Ti₈AlVC₃N₃ (P3m1) / PET-OMAD-S (machine-learned potential) / shear modulus (VRH average) 90.85 GPa / Young's modulus (Voigt–Reuss–Hill average) 233.8 GPa / stiffness matrix element C11 339.8 GPa / stiffness matrix element C12 123.9 GPa / stiffness matrix element C13 101.8 GPa / stiffness matrix element C33 314.4 GPa
YScAlN3 (P3m1) / PET-MAD-S 1.6 (machine-learned potential) / shear modulus (VRH average) 120.9 GPa / Young's modulus (Voigt–Reuss–Hill average) 298.9 GPa / stiffness matrix element C11 355.3 GPa / stiffness matrix element C12 124.3 GPa / stiffness matrix element C13 79.07 GPa / stiffness matrix element C33 422.2 GPa